According to r2SCAN+U, Na$_2$MnU$_2$(C$_2$O$_4$)$_6$·4H$_2$O [P$\bar{1}$] has a convex hull distance ΔE$_{hull}$ of 46 meV per atom and a D$_{calc}$ of 3.32 g cm⁻³.

According to r2SCAN+U, IrSc$_2$Ni$_3$Ba$_6$O$_{18}$ [R$\bar{3}$m] has a D$_{calc}$ of 6.34 g cm⁻³ and an energy above the convex hull of competing phases of 31 meV per atom.

According to PET-OMAD-S (machine-learned potential), AgPd$_7$ [Fm$\bar{3}$m] has a bulk modulus B$_0$ of 186 GPa.

According to r²SCAN, TiV4Cr [P4/mmm] has a titanium 3d density of states at the Fermi energy per eV per titanium atom of 0.95, a vanadium 3d density of states at the Fermi energy per eV per vanadium atom of 0.90 and a chromium 3d density of states at the Fermi energy per eV per chromium atom of 0.60.